- Cu5AgO2 in Cm: MACE-MPA-0 (machine-learned potential) unit cell volume (Z = 2) 198.4 Å³
- Ca2CuSi2 in C2/m: r²SCAN volume of the unit cell 408.0 Å³, number of atoms in the cell 20